According to LDA, Co<sub>3</sub>Pt<sub>5</sub> (P4/mmm) has a volume of the unit cell (Z = 1) of 105.1 Å³ and a volume per atom of 13.14 Å³. At the HISS level, Li2Al (Cmmm) shows a conventional cell volume (12 atoms) of 196.4 Å³. According to GGA-PBEsol, LiSbSeS (Cc) has a cell volume V of 341.7 Å³ and a number of atoms in the cell of 16. According to r2SCAN+rVV10, K<sub>2</sub>HfCl<sub>6</sub> (potassium hexachlorohafnate(IV)) (P2<sub>1</sub>/c) has a cell volume of 491.9 Å³ and a number of formula units Z of 2. At the HSE level, Ta<sub>2</sub>NbV<sub>3</sub> (R-3m) shows a cell volume V (hexagonal axes) of 281.5 Å³ and a number of atoms in the cell of 18. At the r²SCAN level, WTiO<sub>4</sub> (I4<sub>1</sub>md) shows a volume of the unit cell of 260.8 Å³ and a number of formula units Z of 4. At the r2SCAN+rVV10 level, Pt2K3RbC4 (P2_1/m) shows a unit-cell volume of 478.2 Å³, a number of formula units Z of 2 and a volume per atom of 23.91 Å³. At the GGA-PBEsol level, Ba<sub>2</sub>ScBiPb<sub>2</sub>O<sub>9</sub> (Cmmm) shows a unit cell volume (30 atoms) of 445.3 Å³. According to HSEsol, Sr4Nb2O9 (P21/c) has a unit cell volume of 838.2 Å³ and a number of atoms in the cell of 60. At the r2SCAN+rVV10 level, NaCa<sub>11</sub>Sb<sub>6</sub> (P4/nmm) shows a volume of the unit cell (Z = 2) of 1126 Å³. At the r2SCAN+D4 level, Bi5Cu6Au(P2Se6)6 (C2) shows a unit-cell volume (Z = 2) of 2993 Å³ and a volume per atom of 24.94 Å³. At the r²SCAN level, K<sub>3</sub>Zn<sub>2</sub>GeAs<sub>3</sub> (P3m1) shows a unit cell volume of 241.3 Å³ and a number of formula units Z of 1. At the r²SCAN level, NbSn13 (P2/m) shows a unit cell volume (Z = 1) of 395.6 Å³. According to r²SCAN, Pt<sub>8</sub>Pb (R-3m) has a volume of the conventional unit cell (hexagonal axes, 108 atoms) of 1741 Å³. According to r2SCAN+rVV10, Ba<sub>3</sub>SbI<sub>3</sub> (R3c) has a cell volume V (hexagonal axes, 42 atoms) of 1764 Å³ and a volume per atom of 41.99 Å³. At the CHGNet 0.3.0 (machine-learned potential) level, bcc elemental iron shows a unit cell volume of 23.08 Å³, a number of atoms in the cell of 2 and a volume per atom of 11.54 Å³. At the r2SCAN+U level, Ac<sub>2</sub>CoMnO<sub>6</sub> (Fm-3m) shows a unit cell volume (40 atoms) of 490.0 Å³. According to BLYP, TaMn<sub>2</sub>P<sub>2</sub> (I4/mmm) has a cell volume of 132.7 Å³ and a number of atoms in the cell of 10. At the HSE level, LaNi<sub>4</sub>Ga<sub>6</sub> (P-6m2) shows a volume of the conventional unit cell (Z = 1) of 165.9 Å³ and a volume per atom of 15.08 Å³. According to r²SCAN, Zn<sub>3</sub>GaN<sub>3</sub> (P-6m2) has a unit cell volume (70 atoms) of 809.9 Å³. According to r²SCAN, Ba<sub>2</sub>SrFeO<sub>6</sub> (I4/m) (remark: doubtful) has a cell volume of 297.8 Å³, a number of atoms in the cell of 20 and a volume per atom of 14.89 Å³. At the GGA-PBE level, ScIn2GaO6 (R3) shows a cell volume (hexagonal axes, Z = 3) of 363.8 Å³. At the r2SCAN+rVV10 level, Ho<sub>2</sub>PoS<sub>2</sub> (Immm) shows a cell volume V (10 atoms) of 300.6 Å³. At the EAM (force field) level, Pd<sub>3</sub>Cu (Pmm2) shows a cell volume V (4 atoms) of 56.92 Å³. At the HISS level, HfAlC<sub>2</sub> (P4/mmm) shows a conventional cell volume of 45.47 Å³, a number of formula units Z of 1 and a volume per atom of 11.37 Å³. At the r2SCAN+rVV10 level, BaF<sub>6</sub> (I4<sub>1</sub>/amd) shows a unit-cell volume (Z = 4) of 471.2 Å³. According to r²SCAN, KRbAsOF<sub>5</sub> (Imm2) has a volume of the conventional unit cell (18 atoms) of 294.4 Å³. According to SevenNet-0+D3(BJ) (machine-learned potential), CuB2C8N8 (C2/m) has a conventional cell volume of 555.9 Å³ and a number of formula units Z of 2. At the rSCAN level, YMo<sub>2</sub>Si<sub>2</sub>C (P4/mmm) shows a unit cell volume of 93.14 Å³, a number of atoms in the cell of 6 and a volume per atom of 15.52 Å³. At the r²SCAN level, BiHfCa2O6 (R3) shows a conventional cell volume (hexagonal axes) of 419.8 Å³, a number of atoms in the cell of 30 and a volume per atom of 13.99 Å³. At the LDA level, Mo<sub>4</sub>C<sub>3</sub> (R-3m) shows a unit cell volume (hexagonal axes, 21 atoms) of 231.3 Å³. At the SevenNet-0 (machine-learned potential) level, CoNi<sub>2</sub>MgC (P4/mmm) shows a volume of the conventional unit cell of 55.13 Å³ and a number of atoms in the cell of 5.